DFT results

With r²SCAN+U, we obtain for Ag2MnF8 (space group C2/m, monoclinic) an effective hole mass along the crystallographic c axis of 1.8 m_0 and a b-axis hole effective mass of 2.2 m_0.

Calculations on TlYCdCl6 (space group P-31c) with r²SCAN+rVV10 yield a hole effective mass mh* in the (001) plane of 1.9 m_0 and an effective hole mass along the crystallographic c axis of 0.90 m_0.

With r²SCAN, we obtain for BaAl2O4 (barium aluminate) (space group P212121, orthorhombic) a b-axis hole effective mass of 2.4 m_0, a hole effective mass along the a axis of 7.5 m_0 and an effective hole mass along the crystallographic c axis of 14 m_0.

With r²SCAN+rVV10, we obtain for CdClF (space group R-3m, rhombohedral) a hole effective mass mh* in the (001) plane of 2.2 m_0 and an effective hole mass along the crystallographic c axis of 19 m_0.

Calculations on Mn3OF5 (space group C2/m, monoclinic) with r²SCAN+U yield an effective hole mass along the crystallographic c axis of 2.3 m_0, a b-axis hole effective mass of 2.6 m_0 and a hole effective mass along a* of 26 m_0.

Calculations on Cs2LiAlSb2 (space group Ibam) with r²SCAN+rVV10 yield a hole effective mass along the a axis of 0.74 m_0, an effective hole mass along the crystallographic c axis of 1.2 m_0 and a b-axis hole effective mass of 8.9 m_0.

With r²SCAN+rVV10, we obtain for Ge2Se3S (space group Cm) a mh at 11° to [001] of 1.4 m_0, a b-axis hole effective mass of 1.8 m_0 and a hole effective mass at 11° from the normal to the bc plane of 2.5 m_0.

With r²SCAN+rVV10, we obtain for C8H5BrN4 (space group P21/c) a mh* along [10−1] of 1.0 m_0 and a b-axis hole effective mass of 8.1 m_0.

Calculations on Rb5Se3 (space group I4/m) with r²SCAN+rVV10 yield a hole effective mass mh* in the (001) plane of 7.3 m_0 and an effective hole mass along the crystallographic c axis of 6.1 m_0.

Calculations on Rb5LiO2Se (space group P4/mmm, tetragonal) with r²SCAN+rVV10 yield a hole effective mass mh* in the (001) plane of 1.9 m_0.

Calculations on CaCO3 (calcium carbonate) (space group Pnma, orthorhombic) with r²SCAN yield a b-axis hole effective mass of 1.5 m_0, a hole effective mass along the a axis of 7.5 m_0 and an effective hole mass along the crystallographic c axis of 14 m_0.

With r²SCAN+U, we obtain for CaMo(BO3)2 (space group C2/c) a mh at 16° to the (001) plane normal of 5.1 m_0, a b-axis hole effective mass of 13 m_0 and a hole effective mass at 16° from the a axis of 33 m_0.

With r²SCAN, we obtain for Sr2ZnO2BrCl (space group I4mm, tetragonal) a hole effective mass mh* in the (001) plane of 0.49 m_0.

With r²SCAN+rVV10, we obtain for MoTeS (space group P63mc) a hole effective mass mh* in the (001) plane of 0.79 m_0 and an effective hole mass along the crystallographic c axis of 1.8 m_0.

With r²SCAN, we obtain for Ba3(VO)2(PO4)4 (space group P-1, triclinic) a hole effective mass at 28° from the normal to the bc plane of 3.5 m_0, a hole effective mass mh* at 8° to the [11−1] axis of 5.1 m_0 and a hole effective mass mh* at 4° to the [011] axis of 18 m_0.

With r²SCAN+rVV10, we obtain for KMgInAs2 (space group C2/m) a hole effective mass at 14° from the a axis of 0.55 m_0, a b-axis hole effective mass of 0.69 m_0 and a mh at 14° to the (001) plane normal of 2.8 m_0.

Calculations on RbWCl6 (space group C2/c) with r²SCAN+U+rVV10 yield a hole effective mass along the a axis of 5.2 m_0, a b-axis hole effective mass of 5.2 m_0 and an effective mass of holes along c* of 34 m_0.

With r²SCAN, we obtain for RbCuInF6 (space group Imma, orthorhombic) an effective hole mass along the crystallographic c axis of 12 m_0, a b-axis hole effective mass of 15 m_0 and a hole effective mass along the a axis of 49 m_0.

Calculations on Rh2(SO4)3 (rhodium sulfate) (space group R-3, rhombohedral) with r²SCAN yield a hole effective mass mh* in the (001) plane of 14 m_0 and an effective hole mass along the crystallographic c axis of 22 m_0.

With r²SCAN, we obtain for HfTaO3N (space group P21) a b-axis hole effective mass of 1.2 m_0, a mh at 6° to the (001) plane normal of 2.5 m_0 and a hole effective mass at 6° from the a axis of 3.0 m_0.

With r²SCAN+rVV10, we obtain for C5H13NO (space group P212121, orthorhombic) a b-axis hole effective mass of 8.5 m_0 and a hole effective mass along the a axis of 28 m_0.

With r²SCAN+rVV10, we obtain for Rb2ZrAs2 (space group Ibam, orthorhombic) an effective hole mass along the crystallographic c axis of 0.21 m_0, a b-axis hole effective mass of 1.1 m_0 and a hole effective mass along the a axis of 7.5 m_0.

Calculations on Ra3Am2O5Te (space group Pmmm, orthorhombic) with r²SCAN yield a b-axis hole effective mass of 3.4 m_0.

Calculations on SrGa2O4 (space group I-42d) with r²SCAN yield a hole effective mass mh* in the (001) plane of 6.9 m_0 and an effective hole mass along the crystallographic c axis of 5.3 m_0.